Simulation summary

Mn4GeC2As in P-6m2 by r2SCAN meta-GGA -> ε″ (interband, 3 eV) 19, ε″ (interband, 5 eV) 12
MgPd2Sn in Fm-3m by DFT-LDA -> atomic volume 16.0 Å³ per atom
Nb1.5Ta0.5Se3 in P21/m, random substitutional alloy by r2SCAN meta-GGA -> heat of mixing -7.3 meV atom⁻¹, regular solution parameter Ω -0.098 eV per shared site, density 7.49 g/cm³, relative volume deviation from Vegard's law 0.6 %
I4/mcm Co2B(101) on top of Cmce KO(110) by r2SCAN+rVV10 -> shortest interatomic distance across the interface 1.88 Å, interface dipole potential 2.75 eV